We ran r2SCAN on RbPaV₂O₈ in P3̄m1 and found that its formation energy is -2.9 eV per atom.